DFT results

YPO4·2H2O in C2/c, no. 15 / r2SCAN+SOC / spin splitting of the valence band: 0.00 meV / valence-band spin-splitting coefficient α: 0.00 eV Å / spin-orbit-induced spin splitting in the conduction band: 0.00 meV / conduction band spin splitting parameter αc: 0.00 eV Å